CsNaTe (cesium sodium telluride) (No. 129) by r2SCAN+rVV10 and r2SCAN → electron Frohlich coupling 1.80, electron polaron binding 27 meV, electron polaron mass 0.34 m_e, hole Frohlich coupling 4.03, hole polaron binding 63 meV, hole polaron mass 3.8 m_e